[r2SCAN] Ba3Ge4O14Sc2 in C2, monoclinic: strongest Raman line = 537 cm-1, strongest Raman line percent of area = 13, strongest Raman line efficiency = 47 ×10⁻⁹ per cm per sr, total Raman efficiency = 360 ×10⁻⁹ per cm per sr, mean electronic permittivity = 3.39
[r2SCAN] LiP5 in Pna21, orthorhombic: strongest Raman line = 396 cm-1, strongest Raman line percent of area = 22, strongest Raman line efficiency = 3100 ×10⁻⁹ per cm per sr, total Raman efficiency = 14000 ×10⁻⁹ per cm per sr, mean electronic permittivity = 9.45